Au₂CuGa (space group #123)
functional: HSE06
unit cell volume (Z = 1): 62.54 Å³
volume per atom: 15.63 Å³

TiWSi (space group #107)
functional: MS0
conventional cell volume: 88.69 Å³
number of atoms in the cell: 6

Cu₅Sn (space group #155)
functional: r2SCAN+SOC
unit cell volume (hexagonal axes): 236.4 Å³
number of atoms in the cell: 18
volume per atom: 13.13 Å³

TaSiO₄ (space group #150)
functional: r2SCAN
volume of the unit cell (Z = 12): 1011 Å³
volume per atom: 14.04 Å³

FeO₂ (space group #5)
functional: r2SCAN+U
unit cell volume (18 atoms): 208.3 Å³
volume per atom: 11.57 Å³

Ge3N4 (space group P31c)
functional: PBEsol
cell volume V: 348.4 Å³
number of atoms in the cell: 28
volume per atom: 12.44 Å³

LiAlHf₂O₆ (space group #25)
functional: PBE
conventional cell volume: 129.1 Å³
number of atoms in the cell: 10
volume per atom: 12.91 Å³

Rb2CeUO6 (space group Fm-3m)
functional: r2SCAN
cell volume: 660.0 Å³
number of atoms in the cell: 40

Ti₄Cu₃Ag₃ (space group #38)
functional: PET-OMat-S (machine-learned potential)
remark: not the ground state
cell volume (Z = 2): 316.3 Å³

NaI (space group Fm-3m)
functional: PBE+D3(BJ)
unit cell volume: 257.9 Å³
number of formula units Z: 4

LiPd₂ (space group #227)
functional: BLYP
conventional cell volume (Z = 8): 428.4 Å³

In₅N₂Sb₃ (space group #44)
functional: PBEsol
cell volume (Z = 2): 501.3 Å³
volume per atom: 25.07 Å³

Ga₄BP₄Sb (space group #160)
functional: r2SCAN
volume of the unit cell (hexagonal axes, 30 atoms): 602.7 Å³

GaB₂N₂As (space group #8)
functional: LDA
unit-cell volume: 117.7 Å³
number of atoms in the cell: 12
volume per atom: 9.812 Å³

Co₃Ni₂Si₁₀ (space group #139)
functional: PET-OMat-S (machine-learned potential)
unit cell volume (Z = 2): 387.1 Å³
volume per atom: 12.90 Å³

VTi₃Si₃Ge (space group #6)
functional: PBEsol
cell volume V: 115.4 Å³
number of atoms in the cell: 8

VWN2 (space group Amm2)
functional: PET-MAD-S 1.6 (machine-learned potential)
volume of the unit cell: 150.0 Å³
number of formula units Z: 4
volume per atom: 9.376 Å³

Nd2Ir2O7 (space group Imm2)
functional: r2SCAN
unit cell volume: 559.7 Å³
number of formula units Z: 4

MgAl₂GeC₃ (space group #62)
functional: r2SCAN
conventional cell volume (28 atoms): 322.8 Å³
volume per atom: 11.53 Å³

Na₃CuTe₂ (space group #72)
functional: r2SCAN
volume of the conventional unit cell: 744.5 Å³
number of atoms in the cell: 24
volume per atom: 31.02 Å³

In₃P₂As (space group #119)
functional: PET-OMAD-S (machine-learned potential)
conventional cell volume: 315.9 Å³
number of formula units Z: 2

Fe4TeSe3 (space group Amm2)
functional: r2SCAN+rVV10
cell volume V: 355.0 Å³
number of formula units Z: 2

Eu₃Fe₅O₁₂ (space group #230)
functional: r2SCAN+D3
unit cell volume (Z = 8): 1928 Å³

Hf₅B₆ (space group #65)
functional: r2SCAN
volume of the unit cell: 265.8 Å³
number of formula units Z: 2

HfVNiRh5 (space group P4/mmm)
functional: r2SCAN
unit cell volume: 110.5 Å³
number of atoms in the cell: 8

MgSn₂F₆ (space group #14)
functional: r2SCAN
unit cell volume: 334.6 Å³
number of formula units Z: 2
volume per atom: 18.59 Å³

AgBi (space group #51)
functional: PET-OMAD-S (machine-learned potential)
unit cell volume: 190.8 Å³
number of atoms in the cell: 8

MnCo₃Ni₄Al₈ (space group #139)
functional: r2SCAN
remark: doubtful
cell volume: 382.5 Å³
number of atoms in the cell: 32

NaInS₂ (space group #33)
functional: r2SCAN
unit cell volume: 429.9 Å³
number of atoms in the cell: 16
volume per atom: 26.87 Å³

orthorhombic BeSiN2 (space group Pna21)
functional: HSE06
volume of the unit cell: 132.5 Å³
number of atoms in the cell: 16

Ca₂SrSn₂O₇ (space group #139)
functional: BEEF-vdW
volume of the conventional unit cell: 341.4 Å³
number of formula units Z: 2

Mg₃RuPd₂InGa₂ (space group #38)
functional: r2SCAN+rVV10+SOC
cell volume V (Z = 2): 300.7 Å³